DFT results

[HSE06+D3(BJ)] Hf4Ta4Te3Se in I4mm: calculated band gap = 0.00 eV
[DFT-r2SCAN] YFe3RhAs12 in P2/c, No. 13: lattice thermal conductivity along a at 300 K by the Boltzmann equation in r2SCAN = 2.00 W/(m K), lattice thermal conductivity along b at 300 K by the Boltzmann equation in r2SCAN = 1.93 W/(m K), lattice thermal conductivity along c at 300 K by the Boltzmann equation in r2SCAN = 2.02 W/(m K), free path beyond which half of the heat is carried at 300 K by the Boltzmann equation in r2SCAN = 5.6 nm, mean lattice thermal conductivity with one isotope of each element at 300 K by the Boltzmann equation in r2SCAN = 1.99 W/(m K), share of the heat-carrying phonons' scattering that is by four-phonon collisions at 300 K by the Boltzmann equation in r2SCAN = 10.7 %